First-principles data

Crystal, Space group, Theory, Magnetic moment per atom [μ_B/atom]
VYF7, "P2_1/c, no. 14", r²SCAN+U, 0.11